DFT results

Mn2TaSe6 (C2/m) | r2SCAN+rVV10 | unsigned on-site spin magnetic moment (Mn, w/ SOC): 3.49 μB | unsigned on-site spin magnetic moment (Ta, w/ SOC): 0.15 μB | total spin magnetization with SOC: 6.79 μB per formula unit
Ti2CuSb3 (P-4m2) | r2SCAN | unsigned on-site spin magnetic moment (Ti, w/ SOC): 0.31 μB | total spin magnetization with SOC: 0.84 μB per formula unit
CuGeU (P6̄m2) | r2SCAN | unsigned on-site spin magnetic moment (U, w/ SOC): 2.34 μB | total spin magnetization with SOC: 2.87 μB per formula unit
Mg₂O₆ScW (P1) | r2SCAN+U | unsigned on-site spin magnetic moment (W, w/ SOC): 0.39 μB
TlNpSe2Cl (P21/m) | r2SCAN+rVV10 | unsigned on-site spin magnetic moment (Np, w/ SOC): 2.76 μB
Mn3Pa2O8 (C2/m) | r2SCAN+U | unsigned on-site spin magnetic moment (Mn, w/ SOC): 4.18 μB
Rb2ScPuS4 (P2/m) | r2SCAN+rVV10 | unsigned on-site spin magnetic moment (Pu, w/ SOC): 4.51 μB
CeNa₃S₆Sn₂ (C2/m) | r2SCAN | unsigned on-site spin magnetic moment (Ce, w/ SOC): 0.36 μB | total spin magnetization with SOC: 0.68 μB per formula unit